Simulation summary

r2SCAN meta-GGA run on triclinic Ga2RaS6Si (P1) finished: energy above hull = 0.0 meV/atom, cohesive energy = 4.18 eV/atom, density = 4.09 g/cm³, formation energy with spin-orbit coupling = -1.223 eV/atom
r2SCAN+rVV10 run on cubic Cs2I6Th (Fm-3m) finished: energy above hull = 0.0 meV/atom, cohesive energy = 3.49 eV/atom, density = 4.91 g/cm³, formation energy with spin-orbit coupling = -1.626 eV/atom
r2SCAN meta-GGA run on Ca2ZnN2 (I4/mmm) finished: energy above hull = 0.0 meV/atom, cohesive energy = 3.91 eV/atom, density = 3.61 g/cm³
r2SCAN+rVV10 run on triclinic Ba(AsF6)2 (barium hexafluoroarsenate) (P1) finished: energy above hull = 0.0 meV/atom, cohesive energy = 4.04 eV/atom, density = 4.05 g/cm³
r2SCAN meta-GGA run on orthorhombic Er2PbS4 (Pnma) (remark: 4f levels left out) finished: energy above hull = 0.0 meV/atom, density = 6.59 g/cm³, formation energy with spin-orbit coupling = -1.876 eV/atom; vs measured: Er2PbS4 (orthorhombic, Cmc21): density = 6.616 g/cm³ (calculated from X-ray cell)
r2SCAN meta-GGA run on orthorhombic BiCY3 (Cmcm) finished: energy above hull = 0.0 meV/atom, cohesive energy = 5.17 eV/atom, density = 6.65 g/cm³, formation energy with spin-orbit coupling = -0.703 eV/atom
r2SCAN+rVV10 run on orthorhombic GeH2S3 (Imm2) finished: energy above hull = 24 meV/atom, cohesive energy = 3.26 eV/atom, density = 2.58 g/cm³
r2SCAN meta-GGA run on cubic ordered Sr0.5Ca0.5Hf0.5Ti0.5O3 (F-43m) finished: energy above hull = 79 meV/atom, cohesive energy = 6.67 eV/atom, density = 5.89 g/cm³, formation energy with spin-orbit coupling = -3.474 eV/atom
r2SCAN+U+rVV10 run on orthorhombic Cl4Cs2I2V (Immm) finished: energy above hull = 95 meV/atom, density = 4.00 g/cm³, formation energy with spin-orbit coupling = -1.556 eV/atom
r2SCAN+rVV10 run on C18H48GeSi3Sn (R3) finished: energy above hull = 72 meV/atom, cohesive energy = 4.02 eV/atom, density = 1.36 g/cm³, formation energy with spin-orbit coupling = -0.173 eV/atom
r2SCAN+rVV10 run on monoclinic C5H6ClN3O3 (P21/c) finished: energy above hull = 417 meV/atom, cohesive energy = 4.52 eV/atom, density = 1.78 g/cm³
r2SCAN meta-GGA run on M-LiO8Ta3 finished: energy above hull = 0.0 meV/atom, cohesive energy = 7.05 eV/atom, density = 8.18 g/cm³, formation energy with spin-orbit coupling = -3.036 eV/atom
r2SCAN meta-GGA run on Sr3UO6 (P21/c) finished: energy above hull = 6 meV/atom, cohesive energy = 6.14 eV/atom, density = 6.13 g/cm³, formation energy with spin-orbit coupling = -3.375 eV/atom; vs measured: Sr3UO6 (P21): formation enthalpy = -3263.4 kJ/mol (298.15 K, weighted average of two sets of experiments, solution calorimetry)
r2SCAN+rVV10 run on monoclinic ClKPaTe2 (P21/m) finished: energy above hull = 38 meV/atom, cohesive energy = 4.32 eV/atom, density = 5.01 g/cm³, formation energy with spin-orbit coupling = -1.501 eV/atom
r2SCAN+U run on monoclinic F7K2W (C2/c) finished: energy above hull = 31 meV/atom, density = 3.99 g/cm³
r2SCAN+rVV10 run on monoclinic I4Nb4Te17 (C2/c) finished: energy above hull = 4 meV/atom, cohesive energy = 3.38 eV/atom, density = 5.85 g/cm³, formation energy with spin-orbit coupling = -0.356 eV/atom